{"compound": "ScRu2In", "space_group": "Fm-3m, #225", "method": "DFT-PBEsol", "logarithmic mean energy of the phonons that couple [meV]": 12.6, "London penetration depth without defects [nm]": 53, "coherence length without defects [nm]": 55, "spread of the superconducting gap over the Fermi surface [%]": 37, "product of λ and the phonons' mean square energy [meV²]": 178}
{"compound": "MgTlIn2", "space_group": "P4/mmm, #123", "method": "DFT-PBEsol", "logarithmic mean energy of the phonons that couple [meV]": 6.4, "London penetration depth without defects [nm]": 30, "coherence length without defects [nm]": 575, "spread of the superconducting gap over the Fermi surface [%]": 33, "product of λ and the phonons' mean square energy [meV²]": 58, "depairing current density without defects [MA/cm²]": 20}
{"compound": "rocksalt InSe", "space_group": "Fm-3m, #225", "method": "DFT-PBEsol", "logarithmic mean energy of the phonons that couple [meV]": 8.8, "London penetration depth without defects [nm]": 43, "coherence length without defects [nm]": 67, "spread of the superconducting gap over the Fermi surface [%]": 22, "product of λ and the phonons' mean square energy [meV²]": 123}
{"compound": "ScTiRhPd", "space_group": "F-43m, #216", "method": "DFT-PBEsol", "logarithmic mean energy of the phonons that couple [meV]": 9.8, "London penetration depth without defects [nm]": 55, "coherence length without defects [nm]": 38, "spread of the superconducting gap over the Fermi surface [%]": 39, "product of λ and the phonons' mean square energy [meV²]": 188}